Simulation summary

ordered Hf₀.₅Zr₀.₅O₂ (Pc), vacancy–vacancy defect pair (VHf–VO), an ordered alloy / HSE06 (remark: the host may rearrange around v_Hf–v_O(0)) / metastable (0/−) charge transition level above the VBM: 1.67 eV / metastable (0/−) charge transition level below the CBM: 3.91 eV
cubic Y2O3 (Ia-3), interstitial O / PBE0 / metastable (0/−) charge transition level above the VBM: 2.83 eV / metastable (−/2−) charge transition level above the VBM: 2.04 eV
InGaZnO4 (P2/m), Li on Zn's site next to a vacancy of Zn, an ordered alloy / r2SCAN (remark: the host may rearrange around Li_Zn–v_Zn(0)) / metastable (0/−) charge transition level above the VBM: 0.64 eV
α-quartz GeO2 (P3121), F on O's site next to a vacancy of Ge / r2SCAN (remark: F_O–v_Ge(-3) may not be converged; F_O–v_Ge can rearrange into a lower defect) / metastable (2−/3−) charge transition level above the VBM: 2.84 eV
anatase TiO₂ (I4₁/amd), Mg–vacancy defect pair (MgTi–VO) / r2SCAN (remark: Mg_Ti–v_O(+2) is lower with its parts further apart; the host may rearrange around Mg_Ti–v_O(+2)) / metastable (2+/+) charge transition level above the VBM: 0.22 eV
monoclinic ZrO₂ (P2₁/c), N–H defect pair (N_O–Hᵢ) / r2SCAN (remark: N_O–H_i(+5) may not be converged) / metastable (5+/4+) charge transition level above the VBM: 0.60 eV
beta-Ga₂O₃ (C2/m), Ga vacancy (VGa) / r2SCAN (remark: v_Ga(+1) can rearrange into a lower defect; the host may rearrange around v_Ga(+1); v_Ga can rearrange into a lower defect) / metastable (+/0) charge transition level above the VBM: 0.66 eV
h-BN, vacancy–H defect pair (V_N–Hᵢ) / r2SCAN / metastable (2+/+) charge transition level above the VBM: 0.92 eV / metastable (+/0) charge transition level above the VBM: 0.74 eV
zinc-blende InP (F-43m), Si on In's site next to interstitial H / r2SCAN / metastable (2+/+) charge transition level above the VBM: 0.83 eV / metastable (+/0) charge transition level above the VBM: 0.14 eV
hexagonal La2O3 (P-3m1), Si on La's site next to a vacancy of O / HSE06 / metastable (+/0) charge transition level above the VBM: 4.70 eV / metastable (+/0) charge transition level below the CBM: 0.61 eV / metastable (0/−) charge transition level above the VBM: 4.58 eV / metastable (0/−) charge transition level below the CBM: 0.73 eV
orthorhombic HfO₂ (Pca2₁), vacancy–H defect pair (V_Hf–Hᵢ) / HSE06 / metastable (−/2−) charge transition level above the VBM: 1.98 eV / metastable (−/2−) charge transition level below the CBM: 4.11 eV / metastable (2−/3−) charge transition level above the VBM: 1.42 eV / metastable (2−/3−) charge transition level below the CBM: 4.66 eV
cubic In₂O₃, N–vacancy defect pair (NO–VIn) / HSE06 / metastable (4+/3+) charge transition level above the VBM: 1.78 eV / metastable (4+/3+) charge transition level below the CBM: 0.82 eV / metastable (3+/2+) charge transition level above the VBM: 0.26 eV / metastable (3+/2+) charge transition level below the CBM: 2.35 eV / metastable (2+/+) charge transition level above the VBM: 2.41 eV / metastable (2+/+) charge transition level below the CBM: 0.19 eV
theta-Al₂O₃, F on the O site (FO) / HSE06 / metastable (+/0) charge transition level above the VBM: 6.33 eV / metastable (+/0) charge transition level below the CBM: 0.24 eV / metastable (0/−) charge transition level above the VBM: 5.83 eV / metastable (0/−) charge transition level below the CBM: 0.73 eV
α-GaN, As–Zn defect pair (AsN–ZnGa) / r2SCAN (remark: As_N–Zn_Ga can rearrange into a lower defect) / metastable (2+/+) charge transition level above the VBM: -0.35 eV